Simulation summary

crystal	space group	case	theory	remark	result
Ca2Al2Hf2O9	Pbcn	Li on Ca's site	DD-RSH-CAM	further charges may be stable	(0/-1) charge transition level above the VBM 2.37 eV; (0/-1) charge transition level below the CBM 6.13 eV
boron nitride	F-43m, cubic	Be dopant on a B site next to an O dopant on a N site	DFT-HSE06	at or just beyond a band edge in HSE06	(0/-2) charge transition level above the VBM 6.03 eV; (0/-2) charge transition level below the CBM -0.23 eV
zinc-blende indium phosphide	-	S dopant on a P site next to an In vacancy	DFT-HSE06	S_P–v_In(+1) can rearrange into a lower defect; S_P–v_In can rearrange into a lower defect	(+1/0) charge transition level above the VBM 0.08 eV; (+1/0) charge transition level below the CBM 1.27 eV
wurtz-kesterite Li2ZnSnSe4	-	Cr dopant on a Sn site	DD-RSH-CAM	-	(0/-1) charge transition level above the VBM 1.02 eV; (0/-1) charge transition level below the CBM 2.23 eV; (-1/-2) charge transition level above the VBM 2.33 eV; (-1/-2) charge transition level below the CBM 0.93 eV